Formula, Symmetry, Case, Functional, Remark, Result
cubic cesium cadmium chloride, -, n-type conduction, r2SCAN + SOC, -, thermopower at room temperature for a doping level of 1e+18 cm⁻³ -328 μV K⁻¹; thermopower at room temperature for a doping level of 1e+19 cm⁻³ -147 μV K⁻¹; thermopower at room temperature for a doping level of 1e+20 cm⁻³ -40 μV K⁻¹
C2H5KN3O3PS2, P-1, holes, r2SCAN + SOC, "The holes are so heavy that they may hop rather than move in bands, which the calculation assumes", thermopower at room temperature for a doping level of 1e+18 cm⁻³ 709 μV K⁻¹; thermopower at room temperature for a doping level of 1e+19 cm⁻³ 511 μV K⁻¹; thermopower at room temperature for a doping level of 1e+20 cm⁻³ 312 μV K⁻¹; thermopower at room temperature for a doping level of 1e+21 cm⁻³ 111 μV K⁻¹
Ca2Bi2O2Se3, C2/m, holes in the valence band, HSE06 + SOC, -, thermopower at room temperature for a doping level of 1e+18 cm⁻³ 375 μV K⁻¹; thermopower at room temperature for a doping level of 1e+19 cm⁻³ 189 μV K⁻¹; thermopower at room temperature for a doping level of 1e+20 cm⁻³ 77 μV K⁻¹; thermopower at room temperature for a doping level of 1e+21 cm⁻³ 28 μV K⁻¹
KSbB2O6, Cc, n-type conduction, r2SCAN + SOC, -, thermopower at room temperature for a doping level of 1e+18 cm⁻³ -437 μV K⁻¹; thermopower at room temperature for a doping level of 1e+19 cm⁻³ -244 μV K⁻¹; thermopower at room temperature for a doping level of 1e+20 cm⁻³ -87 μV K⁻¹; thermopower at room temperature for a doping level of 1e+21 cm⁻³ -22 μV K⁻¹
Bi(HSeO3)(SeO3), Cc, electrons, r2SCAN + SOC, -, thermopower at room temperature for a doping level of 1e+18 cm⁻³ -623 μV K⁻¹; thermopower at room temperature for a doping level of 1e+19 cm⁻³ -425 μV K⁻¹; thermopower at room temperature for a doping level of 1e+20 cm⁻³ -228 μV K⁻¹; thermopower at room temperature for a doping level of 1e+21 cm⁻³ -52 μV K⁻¹
CsH5P2O6, C2/c, holes in the valence band, r2SCAN + SOC, "The holes are so heavy that they may hop rather than move in bands, which the calculation assumes", thermopower at room temperature for a doping level of 1e+18 cm⁻³ 741 μV K⁻¹; thermopower at room temperature for a doping level of 1e+19 cm⁻³ 542 μV K⁻¹; thermopower at room temperature for a doping level of 1e+20 cm⁻³ 344 μV K⁻¹; thermopower at room temperature for a doping level of 1e+21 cm⁻³ 146 μV K⁻¹
In4GeS3, I4/mmm, n-type conduction, r2SCAN + SOC, "The undoped crystal's own electrons and holes change the coefficient by 10 μV/K or more up to 10²¹ per cm³ at 300 K, up to 10²¹ at 600 K and up to 10²¹ at 900 K, and the second set's often at heavier doping and lower temperature too. Those values hang on the overlap, and on giving electrons and holes the same relaxation time. r2SCAN can close a real gap. HSE06 gives these bands no gap", thermopower at room temperature for a doping level of 1e+18 cm⁻³ -3 μV K⁻¹; thermopower at room temperature for a doping level of 1e+19 cm⁻³ -3 μV K⁻¹; thermopower at room temperature for a doping level of 1e+20 cm⁻³ -2 μV K⁻¹; thermopower at room temperature for a doping level of 1e+21 cm⁻³ -1 μV K⁻¹
beta-potassium silanide, -, n-type conduction, r2SCAN + SOC, -, thermopower at room temperature for a doping level of 1e+18 cm⁻³ -460 μV K⁻¹; thermopower at room temperature for a doping level of 1e+19 cm⁻³ -267 μV K⁻¹; thermopower at room temperature for a doping level of 1e+20 cm⁻³ -121 μV K⁻¹; thermopower at room temperature for a doping level of 1e+21 cm⁻³ -87 μV K⁻¹
AgAuAl2O4, P-6m2, n-type conduction, HSE06 + SOC, -, thermopower at room temperature for a doping level of 1e+18 cm⁻³ -455 μV K⁻¹; thermopower at room temperature for a doping level of 1e+19 cm⁻³ -261 μV K⁻¹; thermopower at room temperature for a doping level of 1e+20 cm⁻³ -99 μV K⁻¹
ZnHfN2, P3m1, holes in the valence band, r2SCAN + SOC, -, thermopower at room temperature for a doping level of 1e+18 cm⁻³ 472 μV K⁻¹; thermopower at room temperature for a doping level of 1e+19 cm⁻³ 284 μV K⁻¹; thermopower at room temperature for a doping level of 1e+20 cm⁻³ 139 μV K⁻¹; thermopower at room temperature for a doping level of 1e+21 cm⁻³ 47 μV K⁻¹
RbCu2TaTe4, Ama2, holes in the valence band, r2SCAN + SOC, "The undoped crystal's own electrons and holes change the coefficient by 10 μV/K or more up to 10¹⁸ per cm³ at 900 K, and the second set's often at heavier doping and lower temperature too. Those values hang on the gap, and on giving electrons and holes the same relaxation time. r2SCAN usually makes a gap too narrow. HSE06 gives these bands a gap of 1.70 eV", thermopower at room temperature for a doping level of 1e+18 cm⁻³ 527 μV K⁻¹; thermopower at room temperature for a doping level of 1e+19 cm⁻³ 331 μV K⁻¹; thermopower at room temperature for a doping level of 1e+20 cm⁻³ 155 μV K⁻¹; thermopower at room temperature for a doping level of 1e+21 cm⁻³ 50 μV K⁻¹
Ba5SrO6, C2/m, n-type conduction, r2SCAN + SOC, -, thermopower at room temperature for a doping level of 1e+18 cm⁻³ -516 μV K⁻¹; thermopower at room temperature for a doping level of 1e+19 cm⁻³ -320 μV K⁻¹; thermopower at room temperature for a doping level of 1e+20 cm⁻³ -141 μV K⁻¹; thermopower at room temperature for a doping level of 1e+21 cm⁻³ -34 μV K⁻¹
BaSrLaBiO6, P-1, n-type conduction, HSE06 + SOC, -, thermopower at room temperature for a doping level of 1e+18 cm⁻³ -449 μV K⁻¹; thermopower at room temperature for a doping level of 1e+19 cm⁻³ -260 μV K⁻¹; thermopower at room temperature for a doping level of 1e+20 cm⁻³ -116 μV K⁻¹; thermopower at room temperature for a doping level of 1e+21 cm⁻³ -38 μV K⁻¹
ScGa(BO3)2, R-3, n-type conduction, r2SCAN + SOC, -, thermopower at room temperature for a doping level of 1e+18 cm⁻³ -756 μV K⁻¹; thermopower at room temperature for a doping level of 1e+19 cm⁻³ -558 μV K⁻¹; thermopower at room temperature for a doping level of 1e+20 cm⁻³ -363 μV K⁻¹; thermopower at room temperature for a doping level of 1e+21 cm⁻³ -191 μV K⁻¹
rhenium dioxide trifluoride (ReO2F3), P2_1/c, holes in the valence band, HSE06 + SOC, "The holes are so heavy that they may hop rather than move in bands, which the calculation assumes", thermopower at room temperature for a doping level of 1e+18 cm⁻³ 811 μV K⁻¹; thermopower at room temperature for a doping level of 1e+19 cm⁻³ 612 μV K⁻¹; thermopower at room temperature for a doping level of 1e+20 cm⁻³ 414 μV K⁻¹; thermopower at room temperature for a doping level of 1e+21 cm⁻³ 218 μV K⁻¹
normal spinel magnesium orthotitanate, -, holes in the valence band, r2SCAN + SOC, -, thermopower at room temperature for a doping level of 1e+18 cm⁻³ 814 μV K⁻¹; thermopower at room temperature for a doping level of 1e+19 cm⁻³ 616 μV K⁻¹; thermopower at room temperature for a doping level of 1e+20 cm⁻³ 418 μV K⁻¹; thermopower at room temperature for a doping level of 1e+21 cm⁻³ 224 μV K⁻¹
Na5NpO6, C2/m, holes in the valence band, r2SCAN + SOC, "The undoped crystal's own electrons and holes change the coefficient by 10 μV/K or more up to 10¹⁹ per cm³ at 900 K, and the second set's often at heavier doping and lower temperature too. Those values hang on the gap, and on giving electrons and holes the same relaxation time. r2SCAN usually makes a gap too narrow. HSE06 gives these bands a gap of 2.94 eV; The holes are so heavy that they may hop rather than move in bands, which the calculation assumes", thermopower at room temperature for a doping level of 1e+18 cm⁻³ 813 μV K⁻¹; thermopower at room temperature for a doping level of 1e+19 cm⁻³ 614 μV K⁻¹; thermopower at room temperature for a doping level of 1e+20 cm⁻³ 416 μV K⁻¹; thermopower at room temperature for a doping level of 1e+21 cm⁻³ 216 μV K⁻¹
chalcopyrite BeSiN2, I-42d, holes, HSE06 + SOC, -, thermopower at room temperature for a doping level of 1e+18 cm⁻³ 704 μV K⁻¹; thermopower at room temperature for a doping level of 1e+19 cm⁻³ 506 μV K⁻¹; thermopower at room temperature for a doping level of 1e+20 cm⁻³ 310 μV K⁻¹; thermopower at room temperature for a doping level of 1e+21 cm⁻³ 128 μV K⁻¹
Ba3Ga2N4, Pnna, n-type conduction, HSE06 + SOC, -, thermopower at room temperature for a doping level of 1e+18 cm⁻³ -370 μV K⁻¹; thermopower at room temperature for a doping level of 1e+19 cm⁻³ -183 μV K⁻¹; thermopower at room temperature for a doping level of 1e+20 cm⁻³ -56 μV K⁻¹
NaNbSe2, P6_3/mmc, holes in the valence band, HSE06 + SOC, -, thermopower at room temperature for a doping level of 1e+18 cm⁻³ 473 μV K⁻¹; thermopower at room temperature for a doping level of 1e+19 cm⁻³ 283 μV K⁻¹; thermopower at room temperature for a doping level of 1e+20 cm⁻³ 138 μV K⁻¹; thermopower at room temperature for a doping level of 1e+21 cm⁻³ 39 μV K⁻¹
Nb(S2)(P2S6), Cmce, electrons, r2SCAN + SOC, -, thermopower at room temperature for a doping level of 1e+18 cm⁻³ -606 μV K⁻¹; thermopower at room temperature for a doping level of 1e+19 cm⁻³ -409 μV K⁻¹; thermopower at room temperature for a doping level of 1e+20 cm⁻³ -219 μV K⁻¹; thermopower at room temperature for a doping level of 1e+21 cm⁻³ -54 μV K⁻¹
La4N2S3, Pnnm, holes in the valence band, HSE06 + SOC, -, thermopower at room temperature for a doping level of 1e+18 cm⁻³ 567 μV K⁻¹; thermopower at room temperature for a doping level of 1e+19 cm⁻³ 368 μV K⁻¹; thermopower at room temperature for a doping level of 1e+20 cm⁻³ 173 μV K⁻¹; thermopower at room temperature for a doping level of 1e+21 cm⁻³ 37 μV K⁻¹
K2PtTe2, Immm, n-type conduction, r2SCAN + SOC, "The undoped crystal's own electrons and holes change the coefficient by 10 μV/K or more up to 10¹⁸ per cm³ at 900 K, and the second set's often at heavier doping and lower temperature too. Those values hang on the gap, and on giving electrons and holes the same relaxation time. r2SCAN usually makes a gap too narrow. HSE06 gives these bands a gap of 1.39 eV", thermopower at room temperature for a doping level of 1e+18 cm⁻³ -581 μV K⁻¹; thermopower at room temperature for a doping level of 1e+19 cm⁻³ -383 μV K⁻¹; thermopower at room temperature for a doping level of 1e+20 cm⁻³ -188 μV K⁻¹; thermopower at room temperature for a doping level of 1e+21 cm⁻³ -36 μV K⁻¹
SnSiF6, Fm-3m, n-type conduction, HSE06 + SOC, -, thermopower at room temperature for a doping level of 1e+18 cm⁻³ -583 μV K⁻¹; thermopower at room temperature for a doping level of 1e+19 cm⁻³ -385 μV K⁻¹; thermopower at room temperature for a doping level of 1e+20 cm⁻³ -197 μV K⁻¹; thermopower at room temperature for a doping level of 1e+21 cm⁻³ -60 μV K⁻¹
K2Cd2O3, P2_1/c, n-type conduction, HSE06 + SOC, -, thermopower at room temperature for a doping level of 1e+18 cm⁻³ -334 μV K⁻¹; thermopower at room temperature for a doping level of 1e+19 cm⁻³ -152 μV K⁻¹; thermopower at room temperature for a doping level of 1e+20 cm⁻³ -42 μV K⁻¹
TlHgAsS3, Cmce, n-type conduction, r2SCAN + SOC, -, thermopower at room temperature for a doping level of 1e+18 cm⁻³ -430 μV K⁻¹; thermopower at room temperature for a doping level of 1e+19 cm⁻³ -237 μV K⁻¹; thermopower at room temperature for a doping level of 1e+20 cm⁻³ -83 μV K⁻¹
HfZr3O8, P1, n-type conduction, HSE06 + SOC, -, thermopower at room temperature for a doping level of 1e+18 cm⁻³ -688 μV K⁻¹; thermopower at room temperature for a doping level of 1e+19 cm⁻³ -490 μV K⁻¹; thermopower at room temperature for a doping level of 1e+20 cm⁻³ -298 μV K⁻¹; thermopower at room temperature for a doping level of 1e+21 cm⁻³ -135 μV K⁻¹
Ba2AlH7, C2/c, holes, r2SCAN + SOC, -, thermopower at room temperature for a doping level of 1e+18 cm⁻³ 647 μV K⁻¹; thermopower at room temperature for a doping level of 1e+19 cm⁻³ 450 μV K⁻¹; thermopower at room temperature for a doping level of 1e+20 cm⁻³ 260 μV K⁻¹; thermopower at room temperature for a doping level of 1e+21 cm⁻³ 102 μV K⁻¹
MgPt3O6, Cmmm, electrons, r2SCAN + SOC, "The undoped crystal's own electrons and holes change the coefficient by 10 μV/K or more up to 10²⁰ per cm³ at 600 K and up to 10²⁰ at 900 K, and the second set's often at heavier doping and lower temperature too. Those values, of which some even have their sign reversed, hang on the gap, and on giving electrons and holes the same relaxation time. r2SCAN usually makes a gap too narrow. HSE06 gives these bands a gap of 1.21 eV", thermopower at room temperature for a doping level of 1e+18 cm⁻³ -724 μV K⁻¹; thermopower at room temperature for a doping level of 1e+19 cm⁻³ -530 μV K⁻¹; thermopower at room temperature for a doping level of 1e+20 cm⁻³ -334 μV K⁻¹; thermopower at room temperature for a doping level of 1e+21 cm⁻³ -149 μV K⁻¹
LiAgV2O4F4, P2/c, n-type conduction, r2SCAN + SOC, "The electrons are so heavy that they may hop rather than move in bands, which the calculation assumes", thermopower at room temperature for a doping level of 1e+18 cm⁻³ -840 μV K⁻¹; thermopower at room temperature for a doping level of 1e+19 cm⁻³ -642 μV K⁻¹; thermopower at room temperature for a doping level of 1e+20 cm⁻³ -443 μV K⁻¹; thermopower at room temperature for a doping level of 1e+21 cm⁻³ -242 μV K⁻¹
vaterite-type yttrium borate, C2/c, holes in the valence band, r2SCAN + SOC, -, thermopower at room temperature for a doping level of 1e+18 cm⁻³ 742 μV K⁻¹; thermopower at room temperature for a doping level of 1e+19 cm⁻³ 543 μV K⁻¹; thermopower at room temperature for a doping level of 1e+20 cm⁻³ 345 μV K⁻¹; thermopower at room temperature for a doping level of 1e+21 cm⁻³ 149 μV K⁻¹
Sr6CdSn(BO3)6, R-3, holes in the valence band, HSE06 + SOC, "The holes are so heavy that they may hop rather than move in bands, which the calculation assumes", thermopower at room temperature for a doping level of 1e+18 cm⁻³ 780 μV K⁻¹; thermopower at room temperature for a doping level of 1e+19 cm⁻³ 582 μV K⁻¹; thermopower at room temperature for a doping level of 1e+20 cm⁻³ 383 μV K⁻¹; thermopower at room temperature for a doping level of 1e+21 cm⁻³ 185 μV K⁻¹